Simulation summary

* tetragonal GaSb₃Ti₂ in P4̄m2, no. 115: r2SCAN principal EFG component V_zz at the Ti site -1.35 ×10²¹ V/m², asymmetry parameter of the electric field gradient at Ti 0.70, magnitude of the Ti quadrupole coupling constant 8.08 MHz, frequency of the uppermost Ti NQR line 1.64 MHz, principal EFG component V_zz at the Ga site -7.86 ×10²¹ V/m², asymmetry parameter of the electric field gradient at Ga 0.00
* Mn2Ru in Fd-3m: r2SCAN principal EFG component V_zz at the Mn site -0.90 ×10²¹ V/m², asymmetry parameter of the electric field gradient at Mn 0.84, magnitude of the Mn quadrupole coupling constant 7.15 MHz, frequency of the uppermost Mn NQR line 1.94 MHz, principal EFG component V_zz at the Ru site -1.45 ×10²¹ V/m², asymmetry parameter of the electric field gradient at Ru 0.48